Simulation summary

According to r2SCAN+rVV10, Cd4Sb3As (P21, No. 4) has a cell volume V of 439.2 Å³, a number of formula units Z of 2 and a volume per atom of 27.45 Å³.
According to PET-MAD-S 1.6 (machine-learned potential), HfNbC2 (P4/mmm) has a cell volume V (4 atoms) of 47.02 Å³.
At the PBEsol level, Ag2ZnSiSe2Te2 (C2) shows a unit cell volume of 417.9 Å³ and a number of formula units Z of 2.
At the PBEsol level, RuNbTiHfN4 (P2/m, No. 10) shows a cell volume V (8 atoms) of 82.15 Å³ and a volume per atom of 10.27 Å³.
According to r2SCAN, tetragonal beta-Bi2O3 has a unit cell volume (Z = 4) of 346.9 Å³.
At the r2SCAN+rVV10 level, MoRe2Se4Te2 (P3m1, No. 156) shows a cell volume V (Z = 1) of 210.0 Å³ and a volume per atom of 23.34 Å³.
At the HSE06 level, zirconium cobalt boride (ZrCo3B) (Pm-3m, No. 221) shows a cell volume V of 55.49 Å³ and a number of formula units Z of 1.
According to r2SCAN, magnesium rhodium silicide (MgRhSi) (Pnma, No. 62) has a volume of the conventional unit cell (Z = 4) of 183.7 Å³.
At the r2SCAN level, Zr2AuBe2 intermetallic (P4/mbm, No. 127) shows a unit cell volume (Z = 2) of 156.6 Å³.
According to r2SCAN, rhenium ruthenium boride (ReRuB4) (P-6m2, No. 187) has a unit-cell volume (6 atoms) of 53.82 Å³.
At the PBEsol level, indium gallium aluminum antimonide (In3GaAl3Sb7) (R3m, No. 160) shows a volume of the conventional unit cell (hexagonal axes) of 1320 Å³ and a number of atoms in the cell of 42.
At the r2SCAN level, calcium mercury fluoride (CaHgF4) (P4/mmm, No. 123) shows a unit cell volume (Z = 1) of 83.79 Å³.